HSE06 with spin-orbit coupling run on Ca₄Bi₂O [I4/mmm] finished: E_g,dir − E_g (HSE06+SOC) = 0.34 eV, SOC-induced band gap narrowing (HSE06) = 0.57 eV
HSE06 with spin-orbit coupling run on BiScS₃ [Pnma] finished: E_g,dir − E_g (HSE06+SOC) = 0.07 eV, SOC-induced band gap narrowing (HSE06) = 0.37 eV